Calculated properties

As3N5 (Imm2) by PET-OMat-S (machine-learned potential) -> unit cell volume (Z = 2) 188.9 Å³
monoclinic Cu2ZnIn2S5 (Cm) by r2SCAN+rVV10 -> cell volume 412.6 Å³, number of atoms in the cell 20, volume per atom 20.63 Å³
rhombohedral InGaPSb (R3m) by PET-OMat-S (machine-learned potential) -> volume of the unit cell (hexagonal axes) 341.1 Å³, number of atoms in the cell 12
hexagonal MgPb2 (P-6m2) by GGA-PBEsol -> unit cell volume (Z = 2) 164.1 Å³, volume per atom 27.35 Å³
NdPt2 (Fd-3m) by LDA -> cell volume 446.2 Å³, number of atoms in the cell 24
rhombohedral Al5PSb4 (R3m) by vdW-DF2 -> unit cell volume (hexagonal axes, 30 atoms) 898.1 Å³
rhombohedral Ba3Al2Si3 (R32) by vdW-DF3-opt2 -> unit cell volume (hexagonal axes) 731.3 Å³, number of formula units Z 3
orthorhombic CaNiGe (Pnma) by r²SCAN -> unit cell volume (Z = 4) 237.7 Å³
cubic Li2InPb (Fm-3m) by LDA -> cell volume V (16 atoms) 310.0 Å³, volume per atom 19.37 Å³
orthorhombic NbPS (Immm) by HSE -> volume of the conventional unit cell (Z = 4) 192.2 Å³
tetragonal MgHfN2 (I-42d) by MS-B86bl -> unit cell volume (16 atoms) 227.0 Å³
Pt3Fe (C2/m) by EAM (force field) (remark: not the ground state) -> unit cell volume 110.9 Å³, number of atoms in the cell 8, volume per atom 13.86 Å³